According to PBEsol, with HSE06's band energies, chalcopyrite-type LiPN2 has a momentum relaxation time of holes of 37 fs, a hole mobility along c, where the crystal is tetragonal, trigonal or hexagonal of 57 cm²/(V s), a hole mobility from full matrix elements, along the best axis of 57 cm²/(V s), a size of the Seebeck coefficient with 10¹⁸ holes per cm³, by that model of 590 μV/K, a holes' density-of-states mass on HSE06's bands of 3.23 mₑ and an electron mobility in the basal plane, where the crystal is tetragonal, trigonal or hexagonal of 310 cm²/(V s).